When TiTa2Mo [F-43m] is calculated with r2SCAN meta-GGA, the unit-cell volume (16 atoms) is 272.2 Å³ and the volume per atom is 17.01 Å³.

When Ag5InF8 [I-4, tetragonal] is calculated with vdW-DF2, the volume of the unit cell (28 atoms) is 419.7 Å³.

When ordered Cd0.2Zn0.8S0.8Te0.2 [R3m, rhombohedral] is calculated with DFT (PBEsol), the cell volume (hexagonal axes) is 668.1 Å³ and the number of atoms in the cell is 30.

When Ge2AsTe3 [Immm, orthorhombic] is calculated with r2SCAN+rVV10, the volume of the unit cell (12 atoms) is 307.1 Å³.

We ran vdW-DF-C09 on LaScI2Br2 [Pm, monoclinic] and found that its unit cell volume is 191.4 Å³ and its number of atoms in the cell is 6.

When HgCl2 [R-3m, rhombohedral] is calculated with DFT-LDA, the unit cell volume (hexagonal axes) is 216.0 Å³ and the number of formula units Z is 3.

We ran r2SCAN meta-GGA on BaMgAsH [P3m1, trigonal] and found that its unit-cell volume is 90.00 Å³ and its number of formula units Z is 1.

We ran HSE06 hybrid DFT on Na2BaSi4 [Ima2] and found that its cell volume V (56 atoms) is 1464 Å³ and its volume per atom is 26.14 Å³.

We ran r2SCAN+rVV10 on RuAu3P3 [P-1] and found that its volume of the conventional unit cell is 912.2 Å³, its number of atoms in the cell is 56 and its volume per atom is 16.29 Å³.

We ran r2SCAN+rVV10 on Tl2PtI4Cl2 [P2_1/c, monoclinic] and found that its unit cell volume is 589.1 Å³, its number of formula units Z is 2 and its volume per atom is 32.73 Å³.

We ran PET-OMat-S (machine-learned potential) on Cs3TaO2S2 [Imm2, orthorhombic] and found that its volume of the unit cell is 611.7 Å³ and its number of formula units Z is 2.

We ran SevenNet-0 (machine-learned potential) on Nb4Pt [C2/m, monoclinic] and found that its unit cell volume is 175.7 Å³ and its number of atoms in the cell is 10.